* HfTiSi4 (space group No. 22): PBEsol E_form -0.62 eV per atom
* LiCaF3 (space group No. 221): LDA E_form -3.60 eV per atom
* Ac3NS3 (space group No. 161): r2SCAN E_form -2.25 eV per atom
* Rb2OsNbO6 (space group No. 186): r2SCAN E_form -2.03 eV per atom
* Al2S3 (space group R-3c): r²SCAN+rVV10 E_form -1.23 eV per atom [lab value: Al2S3 (P61): formation enthalpy = -724 kJ/mol (single crystal, 298 K)]
* CuBSeS (space group No. 33): r2SCAN E_form -0.30 eV per atom
* HgAl2Te4 (space group I-42m): rev-vdW-DF2 E_form -0.35 eV per atom
* Li5SbS (space group No. 123): r²SCANh E_form -1.04 eV per atom